[r2SCAN+U] LiTlUBr6 [No. 163]: mh* (ab plane) = 1.5 m₀, c-axis hole effective mass = 2.8 m₀
[r2SCAN+rVV10] Rb4Ac3BiS8 [No. 166]: mh* (ab plane) = 1.4 m₀, c-axis hole effective mass = 20 m₀
[r2SCAN+rVV10] MnIn2SeS3 [P1]: hole effective mass mh* at 5° from [001] = 0.75 m₀, hole effective mass at 13° from the normal to the bc plane = 1.8 m₀, hole mass mh along the reciprocal axis b* = 44 m₀
[r2SCAN+rVV10] Ag3TaSe3S [No. 160]: mh* (ab plane) = 0.85 m₀, c-axis hole effective mass = 0.90 m₀
[r2SCAN+rVV10] C20H24N8O6S6 [No. 2]: hole effective mass at 6° from the normal to the bc plane = 1.1 m₀, hole effective mass at 2° from the b axis = 2.4 m₀
[r2SCAN+rVV10] C14H13CuN5O2 [No. 2]: hole effective mass mh* at 3° from [100] = 2.6 m₀, mh* (3° from c*) = 15 m₀
[r2SCAN] samarium fluoride [No. 62]: b-axis hole effective mass = 7.4 m₀, c-axis hole effective mass = 9.2 m₀, effective mass of holes in the a direction = 23 m₀
[r2SCAN] Ca2ZnAsP [No. 36]: effective mass of holes in the a direction = 0.23 m₀, b-axis hole effective mass = 1.1 m₀, c-axis hole effective mass = 1.4 m₀
[r2SCAN] ZnO [I4cm]: mh* (ab plane) = 2.7 m₀, c-axis hole effective mass = 0.74 m₀ [experimental value: ZnO (wurtzite, P63mc): hole mass 0.59 m_e (in the basal plane, A valence band), hole mass 0.59 m_e (along c, 300 K)]
[r2SCAN] Na2FeSe2 [Ibam]: c-axis hole effective mass = 2.5 m₀, b-axis hole effective mass = 46 m₀
[r2SCAN+rVV10] CsReCl4 [Ama2]: effective mass of holes in the a direction = 43 m₀
[r2SCAN] aeschynite-type calcium metatantalate: b-axis hole effective mass = 3.5 m₀, effective mass of holes in the a direction = 10 m₀, c-axis hole effective mass = 12 m₀